First-principles data

Formula; Space group; Method; Result
PaHCl; R-3m, No. 166; r²SCAN+rVV10; "Cl NQCC (absolute value) 4.98 MHz; frequency of the uppermost Cl NQR line 2.49 MHz"
Zr4CoCu; P4/mcc; DFT-r2SCAN; "Co NQCC (absolute value) 25.5 MHz; frequency of the uppermost Co NQR line 5.46 MHz; EFG tensor eigenvalue Vzz for Cu 0.66 ×10²¹ V/m²; asymmetry parameter of the electric field gradient at Cu 0.00; Cu NQCC (absolute value) 3.49 MHz; frequency of the uppermost Cu NQR line 1.74 MHz"
In2ZnTi9; P4/mmm, No. 123; DFT-r2SCAN; "In NQCC (absolute value) 1.30 MHz; frequency of the uppermost In NQR line 0.217 MHz"
MnCo2Na2O6; C2/m, No. 12; r²SCAN+U; "Co NQCC (absolute value) 13.3 MHz; frequency of the uppermost Co NQR line 2.65 MHz; EFG tensor eigenvalue Vzz for Mn 2.13 ×10²¹ V/m²; asymmetry parameter of the electric field gradient at Mn 0.68; Mn NQCC (absolute value) 17.0 MHz; frequency of the uppermost Mn NQR line 4.74 MHz"
SnInSc2; P4/mmm, No. 123; DFT-r2SCAN; "In NQCC (absolute value) 328 MHz; frequency of the uppermost In NQR line 54.6 MHz; EFG tensor eigenvalue Vzz for Sn -16.7 ×10²¹ V/m²; asymmetry parameter of the electric field gradient at Sn 0.00"
Ca2RuGa2; Immm; DFT-r2SCAN; "Ru NQCC (absolute value) 35.0 MHz; frequency of the uppermost Ru NQR line 9.99 MHz; EFG tensor eigenvalue Vzz for Ga -9.36 ×10²¹ V/m²; asymmetry parameter of the electric field gradient at Ga 0.19; Ga NQCC (absolute value) 38.7 MHz; frequency of the uppermost Ga NQR line 19.5 MHz"
AlMg4Ba; Pmma, No. 51; DFT-r2SCAN; "Al NQCC (absolute value) 3.70 MHz; frequency of the uppermost Al NQR line 1.10 MHz"
C39H31NO4S; P1; r²SCAN+rVV10; "S NQCC (absolute value) 7.60 MHz; frequency of the uppermost S NQR line 3.80 MHz"
CuMoTi2; P4/mmm, No. 123; DFT-r2SCAN; "Mo NQCC (absolute value) 4.59 MHz; frequency of the uppermost Mo NQR line 1.38 MHz; EFG tensor eigenvalue Vzz for Cu -2.59 ×10²¹ V/m²; asymmetry parameter of the electric field gradient at Cu 0.00; Cu NQCC (absolute value) 13.8 MHz; frequency of the uppermost Cu NQR line 6.88 MHz"
Ni2EuSiP; I4mm, No. 107; DFT-r2SCAN; "Ni NQCC (absolute value) 4.19 MHz; frequency of the uppermost Ni NQR line 2.09 MHz; EFG tensor eigenvalue Vzz for Si 3.67 ×10²¹ V/m²; asymmetry parameter of the electric field gradient at Si 0.01; EFG tensor eigenvalue Vzz for P 5.09 ×10²¹ V/m²; asymmetry parameter of the electric field gradient at P 0.01"
VTl3NaCl6; R-3m, No. 166; r²SCAN+U+rVV10; "Cl NQCC (absolute value) 5.31 MHz; frequency of the uppermost Cl NQR line 2.70 MHz"
V2InCs2F7; I4/mmm, No. 139; r²SCAN+U; "In NQCC (absolute value) 3.28 MHz; frequency of the uppermost In NQR line 0.546 MHz; EFG tensor eigenvalue Vzz for V -1.48 ×10²¹ V/m²; asymmetry parameter of the electric field gradient at V 0.00; V NQCC (absolute value) 1.86 MHz; frequency of the uppermost V NQR line 0.398 MHz"
Pd2CaSr2; Immm, No. 71; DFT-r2SCAN; "Ca NQCC (absolute value) 4.79 MHz; frequency of the uppermost Ca NQR line 1.01 MHz; EFG tensor eigenvalue Vzz for Pd 6.96 ×10²¹ V/m²; asymmetry parameter of the electric field gradient at Pd 0.77; Pd NQCC (absolute value) 111 MHz; frequency of the uppermost Pd NQR line 30.5 MHz"